Calculated properties

Sr2SnVO6 (P2_1/c); r2SCAN+U and HSE06; strongest IR peak position: 271 1/cm; IR intensity of the most intense mode: 1302 km/mol; total infrared absorption intensity: 12121 km/mol; frequency of the highest polar LO mode: 782 1/cm
CdIn2SiO6 (R3); r²SCAN; static k value: 13.6
FePd2Ni5 (I4/mmm), (100) surface, 9.1 Å film; PBEsol; average DOS within approximately ±0.2 eV of the Fermi level: 1.155 states/eV per atom; spin polarisation in the vicinity of the Fermi level: -61.02 %; maximum site-projected spin moment: 3.010 μ_B
skutterudite IrP3 (Im-3), (310) surface, ending in P over 2 P, 2 P (out of 3 P) and 2 Ir, from the bulk band edges; HSE06; CBM depth below vacuum: 3.98 eV